DFT results

TlInSeS (space group R3m, no. 160) was studied in HSE06+D3, where its net magnetic moment equals 0.00 μB/formula unit.